Computed values

| formula | functional | unit cell volume [Å³] | number of formula units Z |
|---|---|---|---|
| gamma-TiAl | vdW-DF2 | 33.34 | 1 |